Calculated properties

Q: What does r²SCAN give for AgCs$_{2}$F$_{4}$Rb (space group I4/mmm, No. 139)?
A: The magnetic moment is 0.00 μB per formula unit.

Q: What does r²SCAN give for Ag$_{4}$Ca$_{6}$Zn$_{3}$ (space group Cmmm, No. 65)?
A: The total magnetic moment is 0.00 μB/formula unit.

Q: What does r2SCAN+rVV10 give for Ba3Sc2H2O5 (space group I4/mmm)?
A: The net moment is 0.00 μB/formula unit.

Q: What does LDA give for Ti2GaGe (space group P4/mmm)?
A: The magnetic moment is 0.00 μB per formula unit.

Task: estimate the PBEsol result for Heusler Co2MnGa (space group Fm-3m).
Answer: total spin moment 4.07 μB/formula unit

Task: estimate the r2SCANh result for Ag$_{2}$GeK$_{2}$S$_{4}$ (space group Fddd, No. 70).
Answer: magnetic moment 0.00 μB per formula unit

Q: What does r²SCAN give for Be$_{2}$F$_{6}$Mg (space group I$\bar{4}$2m, No. 121)?
A: The total magnetic moment is 0.00 μB/formula unit.

Task: estimate the r²SCAN result for PdAc2O4 (space group I4/mmm).
Answer: net moment 0.00 μB/formula unit

Task: estimate the PBE+D3 result for orthorhombic GdFeO3 (remark: in its own antiferromagnetic order).
Answer: net moment 0.00 μB per formula unit

Q: What does r²SCAN give for Bi$_{2}$NaTa$_{4}$Zr$_{2}$ (space group I4/mmm, No. 139)?
A: The magnetic moment is 0.00 μB per formula unit.

Q: What does LAK give for Li$_{2}$MnSn (space group Fm$\bar{3}$m, No. 225) (remark: other calculations of this phase find no net moment)?
A: The net moment per formula unit is 4.70 μB.

Task: estimate the r2SCAN+rVV10 result for BaBi$_{4}$Te$_{4}$ (space group P$\bar{3}$m1, No. 164).
Answer: net magnetic moment per formula unit 0.00 μB